Computed values

formula  symmetry  theory  remark  formation energy per atom [eV per atom]  experiment
InAl₅Sb₆  P3m1  LDA  doubtful: it includes the strain energy of another functional's geometry  -0.11  -
Cs₂LaPuS₄  P2/m  r2SCAN+rVV10  -  -2.07  -
Ag₂LiRhH₆  P3̄m1  r2SCAN  -  -0.08  -
InSbTe₃  P2₁/m  r2SCAN  -  -0.25  -
Ca₂Pd₄InSn₃  P4̄m2  r2SCAN  -  -0.70  -
Ti₂GaC  R3m  PBEsol  -  -0.81  -
clinopyroxene CaMgSi₂O₆  -  r2SCAN  -  -3.19  formation enthalpy -3206.2 kJ/mol, or -3.323 eV/atom (diopside, 298 K)
MgHfAgZn  F4̄3m  PET-OMat-S (machine-learned potential)  -  -0.13  -
Ca2SnSiTe6  Pnma  r2SCAN  -  -0.72  -
Ni₂Pt  Pnma  r2SCAN  -  -0.10  -
ordered CoSbTe₀.₅S₀.₅  P2₁  OFR2  doubtful: it includes the strain energy of another functional's geometry  -0.31  -
PbZn₃S₄  P4̄3m  r2SCAN+rVV10+SOC  -  -0.73  -